Mg₂TlAl in F4̄3m by r²SCAN -> unit cell volume (Z = 4) 357.5 Å³
In3AlN2As2 in Cm by r²SCAN -> unit cell volume 315.5 Å³, number of atoms in the cell 16
CsRb₂MoCl₆ in Pmmn by r²SCAN+U+rVV10 -> unit cell volume 718.6 Å³, number of atoms in the cell 20
Co₅Cu₇ in Cmmm by HSE12s (remark: doubtful) -> unit cell volume (Z = 2) 302.4 Å³
BaSrHf₂O₆ in P4/mmm by PET-OMat-S+D3(BJ) (machine-learned potential) -> unit cell volume 142.7 Å³, number of atoms in the cell 10
UCoSn in P-62m by MACE-MPA-0 (machine-learned potential) -> unit cell volume 172.7 Å³, number of atoms in the cell 9, volume per atom 19.18 Å³
NiV₂ in Fm3̄m by GGA-PBE -> unit cell volume (12 atoms) 175.0 Å³, volume per atom 14.58 Å³
SnSi5Ge6 in P3m1 by SevenNet-l3i5 (machine-learned potential) -> unit cell volume (Z = 1) 278.5 Å³